We ran r2SCAN+U+rVV10 on a (40-1) slab of FeNF2 (C2/m, No. 12) (F-terminated, with Fe beneath) and found that its local magnetic moment of the topmost Fe atoms is 3.42 μB.

When BaSrCa2Pt (P4/mmm, No. 123) is calculated with DFT (PBEsol), the theoretical E_g is 0.00 eV.

When a native sulfur interstitial in 6H-zinc sulfide (P63mc, No. 186) (in the growth that favours it most) is calculated with r2SCAN with HSE06 band edges, the defect formation energy ΔH_D,q (q = +2, E_F = E_V) is 1.58 eV, the defect formation energy ΔH_D,q (q = +1, E_F = E_V) is 1.53 eV, the defect formation energy ΔH_D,q (q = 0, E_F = E_V) is 2.21 eV, the defect formation energy ΔH_D,q (q = -1, E_F = E_V) is 5.86 eV and the defect formation energy ΔH_D,q (q = -2, E_F = E_V) is 8.55 eV.

When Ag2B2SSe3 (C2) is calculated with TM, the electron band mass is 0.30 m₀.

We ran DFT (r2SCAN) on Ca3ZnIn2 (Cmmm, No. 65) and found that its formation energy from the elements is -0.46 eV atom⁻¹.

When P4/mmm NbRu(110) on Cc Cu2GeSe3(010) is calculated with r2SCAN+rVV10 with HSE06 band edges (remark: this method failed a lab check: a barrier's change between two metals on one substrate), the Schottky barrier Φ_n is -0.100 eV and the Schottky barrier Φ_p is 0.583 eV.

When Ti3MoCN3 (Pmm2, No. 25) is calculated with DFT (r2SCAN), the D_calc is 6.243 g cm⁻³, the mean nearest-neighbour (NN) spacing is 2.111 Å, the unit cell dimension a is 3.009 Å, the b lattice parameter is 4.274 Å, the cell parameter along the c axis is 6.072 Å and the average distance from the Mo site to its 6 nearest neighbors is 2.163 Å.

We ran DFT (r2SCAN) on La2Pt6SnSi (Pmmn) and found that its La-site V_zz is 2.77 ×10²¹ V/m², its absolute value of eQV_zz/h at the lanthanum nucleus is 13.8 MHz, its highest nuclear quadrupole resonance frequency of lanthanum is 2.95 MHz, its Sn-site V_zz is 6.89 ×10²¹ V/m² and its EFG asymmetry parameter η at the Sn site is 0.44.

We ran r2SCAN+rVV10 on Cs3NaTh2Se6 (C2/m, No. 12) and found that its Na-site V_zz is 0.29 ×10²¹ V/m², its EFG asymmetry parameter η at the Na site is 0.56, its absolute value of eQV_zz/h at the sodium nucleus is 0.733 MHz, its highest nuclear quadrupole resonance frequency of sodium is 0.386 MHz, its Th-site V_zz is 7.26 ×10²¹ V/m² and its EFG asymmetry parameter η at the Th site is 0.12.

When a rhodium-for-indium substitution in wolframite-type indium vanadate (P2/c, No. 13) (1 in 4) is calculated with DFT (r2SCAN) (remark: doubtful), the ΔE_sub is 2.68 eV.

We ran r2SCAN+rVV10 on ScPSe2S2 (P-1) and found that its band gap pressure coefficient is -89.0 meV/GPa, its theoretical volumetric deformation potential of the energy gap is 1.93 eV, its theoretical volume deformation potential of the minimum direct band gap is 2.26 eV and its K is 21.7 GPa.

We ran r2SCAN+U on PrCrTeO6 (P-31c, No. 163) and found that its Cr-site V_zz is 0.99 ×10²¹ V/m², its EFG asymmetry parameter η at the Cr site is 0.02, its absolute value of eQV_zz/h at the chromium nucleus is 3.58 MHz, its highest nuclear quadrupole resonance frequency of chromium is 1.79 MHz, its Te-site V_zz is 2.83 ×10²¹ V/m² and its EFG asymmetry parameter η at the Te site is 0.04.

We ran revPBE0 on Au4In4TeSe7 (Pm) and found that its theoretical minimum direct band gap is 3.106 eV.

We ran r2SCAN with HSE06 band edges on a silicon-for-vanadium substitution in sulvanite-type copper vanadium selenide (remark: further charges may be stable) and found that its transition level ε(0/-) measured from the VBM is 0.32 eV and its transition level ε(0/-) measured down from the CBM is 1.41 eV.

We ran DFT (r2SCAN) on Ba3P4 (Fdd2, No. 43) and found that its modulus of elasticity in shear is 21 GPa and its tensile modulus is 53 GPa.

We ran DFT (r2SCAN) on KNa2ZnH5 (Immm) (-1% biaxial strain in the (001) plane) and found that its static ε_r is 13.3.